Computed values

Ba2PdPtGa6 (R-3m)
functional: DFT-r2SCAN
field gradient Vzz (Ba): -10.7 ×10²¹ V/m²
field gradient's asymmetry (Ba): 0.00
quadrupole coupling size (Ba): 61.0 MHz
highest NQR line (Ba): 30.5 MHz
field gradient's asymmetry (Pd): 0.00

In3CuY2 (Cm)
functional: DFT-r2SCAN
field gradient Vzz (Cu): 1.10 ×10²¹ V/m²
field gradient's asymmetry (Cu): 0.46
quadrupole coupling size (Cu): 5.83 MHz
highest NQR line (Cu): 3.02 MHz

AuLaSrSi3 (Fmmm)
functional: DFT-r2SCAN
field gradient Vzz (Sr): 1.13 ×10²¹ V/m²
field gradient's asymmetry (Sr): 0.58
quadrupole coupling size (Sr): 8.33 MHz
highest NQR line (Sr): 1.35 MHz
field gradient Vzz (La): -0.83 ×10²¹ V/m²

ZnPd9Sc2 (P4/mmm)
functional: DFT-r2SCAN
field gradient Vzz (Sc): -0.10 ×10²¹ V/m²
field gradient's asymmetry (Sc): 0.00
quadrupole coupling size (Sc): 0.533 MHz
highest NQR line (Sc): 0.114 MHz
field gradient Vzz (Zn): 0.17 ×10²¹ V/m²
field gradient's asymmetry (Zn): 0.00

Pd4Eu2LiSi3 (P-4m2)
functional: DFT-r2SCAN
field gradient Vzz (Li): 0.13 ×10²¹ V/m²
field gradient's asymmetry (Li): 0.01
quadrupole coupling size (Li): 0.129 MHz
highest NQR line (Li): 0.065 MHz
field gradient Vzz (Eu): -4.79 ×10²¹ V/m²
field gradient's asymmetry (Eu): 0.01

Ga3MoMg2 (Cmcm)
functional: DFT-r2SCAN
field gradient Vzz (Mg): 1.66 ×10²¹ V/m²
field gradient's asymmetry (Mg): 0.04
quadrupole coupling size (Mg): 7.97 MHz
highest NQR line (Mg): 2.39 MHz
field gradient Vzz (Mo): -1.39 ×10²¹ V/m²
field gradient's asymmetry (Mo): 1

ZrCu2BaSe4 (I222)
functional: r²SCAN+rVV10
field gradient Vzz (Ba): 5.23 ×10²¹ V/m²
field gradient's asymmetry (Ba): 0.41
quadrupole coupling size (Ba): 29.9 MHz
highest NQR line (Ba): 15.3 MHz
field gradient Vzz (Cu): -7.09 ×10²¹ V/m²
field gradient's asymmetry (Cu): 0.08

La2C (R-3m)
functional: r²SCAN+rVV10
field gradient Vzz (La): -12.8 ×10²¹ V/m²
field gradient's asymmetry (La): 0.00
quadrupole coupling size (La): 64.0 MHz
highest NQR line (La): 13.7 MHz
field gradient Vzz (C): 0.26 ×10²¹ V/m²
field gradient's asymmetry (C): 0.00

Sc8PSe3S4 (R-3m)
functional: DFT-r2SCAN
field gradient Vzz (P): 0.05 ×10²¹ V/m²
field gradient's asymmetry (P): 0.00
field gradient Vzz (Se): 1.68 ×10²¹ V/m²
field gradient's asymmetry (Se): 0.69

MnFr2Br6 (Fm-3m)
functional: r²SCAN+U+rVV10
field gradient Vzz (Fr): 0.006 ×10²¹ V/m²
field gradient's asymmetry (Fr): 0.00
field gradient Vzz (Mn): 0.00 ×10²¹ V/m²
field gradient Vzz (Br): 42.7 ×10²¹ V/m²
field gradient's asymmetry (Br): 0.00
quadrupole coupling size (Br): 319 MHz

MgRhCuAu (Pmmm)
functional: DFT-r2SCAN
field gradient Vzz (Cu): 2.89 ×10²¹ V/m²
field gradient's asymmetry (Cu): 0.13
quadrupole coupling size (Cu): 15.4 MHz
highest NQR line (Cu): 7.71 MHz

Ga2V2Nb (C2/m)
functional: DFT-r2SCAN
field gradient Vzz (Nb): 9.55 ×10²¹ V/m²
field gradient's asymmetry (Nb): 0.36
quadrupole coupling size (Nb): 73.9 MHz
highest NQR line (Nb): 12.2 MHz
field gradient Vzz (V): -1.16 ×10²¹ V/m²
field gradient's asymmetry (V): 0.64

Sn2GeI6 (P-31m)
functional: r²SCAN+rVV10
field gradient Vzz (Sn): 0.98 ×10²¹ V/m²
field gradient's asymmetry (Sn): 0.00
field gradient Vzz (Ge): 0.27 ×10²¹ V/m²
field gradient's asymmetry (Ge): 0.00
quadrupole coupling size (Ge): 1.26 MHz
highest NQR line (Ge): 0.211 MHz

CdCs6F8 (R-3)
functional: DFT-r2SCAN
field gradient Vzz (Cs): 3.58 ×10²¹ V/m²
field gradient's asymmetry (Cs): 0.41
quadrupole coupling size (Cs): 0.297 MHz
highest NQR line (Cs): 0.063 MHz
field gradient Vzz (Cd): 0.34 ×10²¹ V/m²
field gradient's asymmetry (Cd): 0.00

SnAgY2 (Amm2)
functional: DFT-r2SCAN
field gradient Vzz (Ag): -4.37 ×10²¹ V/m²
field gradient's asymmetry (Ag): 0.75
field gradient Vzz (Sn): -4.77 ×10²¹ V/m²
field gradient's asymmetry (Sn): 0.07

Co2MnTi3P6O24 (P1)
functional: r²SCAN+U
field gradient Vzz (Mn): 2.97 ×10²¹ V/m²
field gradient's asymmetry (Mn): 0.08
quadrupole coupling size (Mn): 23.7 MHz
highest NQR line (Mn): 7.09 MHz

Ga4Rh2RuSr (R-3m)
functional: DFT-r2SCAN
field gradient Vzz (Sr): -1.45 ×10²¹ V/m²
field gradient's asymmetry (Sr): 0.00
quadrupole coupling size (Sr): 10.7 MHz
highest NQR line (Sr): 1.78 MHz
field gradient Vzz (Ru): -2.92 ×10²¹ V/m²
field gradient's asymmetry (Ru): 0.00

C14H14CdN4S2 (P21/c)
functional: r²SCAN+rVV10
field gradient Vzz (Cd): 8.16 ×10²¹ V/m²
field gradient's asymmetry (Cd): 0.43
field gradient Vzz (S): 20.8 ×10²¹ V/m²
field gradient's asymmetry (S): 0.21
quadrupole coupling size (S): 34.9 MHz
highest NQR line (S): 17.6 MHz

RuNiYP2 (I-4m2)
functional: DFT-r2SCAN
field gradient Vzz (Ru): -2.51 ×10²¹ V/m²
field gradient's asymmetry (Ru): 0.00
quadrupole coupling size (Ru): 27.9 MHz
highest NQR line (Ru): 8.36 MHz
field gradient Vzz (P): 4.95 ×10²¹ V/m²
field gradient's asymmetry (P): 0.41

Pt3Co (Cmmm)
functional: DFT-r2SCAN
field gradient Vzz (Co): 4.27 ×10²¹ V/m²
quadrupole coupling size (Co): 43.4 MHz
highest NQR line (Co): 9.13 MHz

Zn2Cu6Si (C2/m)
functional: DFT-r2SCAN
field gradient Vzz (Zn): -1.11 ×10²¹ V/m²
field gradient's asymmetry (Zn): 0.68
quadrupole coupling size (Zn): 3.27 MHz
highest NQR line (Zn): 0.910 MHz
field gradient Vzz (Si): 0.53 ×10²¹ V/m²
field gradient's asymmetry (Si): 0.19

Fe2UP2 (I4/mmm)
functional: DFT-r2SCAN
field gradient Vzz (Fe): 1.53 ×10²¹ V/m²
field gradient's asymmetry (Fe): 0.00
field gradient Vzz (P): 6.32 ×10²¹ V/m²
field gradient's asymmetry (P): 0.00

Sn3Pd2RhYLa2 (Amm2)
functional: DFT-r2SCAN
field gradient Vzz (La): 6.50 ×10²¹ V/m²
field gradient's asymmetry (La): 0.33
quadrupole coupling size (La): 32.4 MHz
highest NQR line (La): 6.86 MHz
field gradient Vzz (Y): 1.24 ×10²¹ V/m²
field gradient's asymmetry (Y): 0.08

AlPdSrSi2 (I-4m2)
functional: DFT-r2SCAN
field gradient Vzz (Si): 1.92 ×10²¹ V/m²
field gradient's asymmetry (Si): 0.05